Compound & Symmetry & System & Theory & Remark & Result \\
\hline
Li3SbO4 & P2/c & interstitial Sb & HSE06 & - & trap level E_t − E_v (+5/+3) 2.11 eV; trap depth E_c − E_t (+5/+3) 3.04 eV \\
AgAs3Rb2Se6 & P2_1/c, No. 14 & As on the Ag site & DD-RSH-CAM & further charges may be stable & trap level E_t − E_v (+2/0) 1.05 eV; trap depth E_c − E_t (+2/0) 1.58 eV \\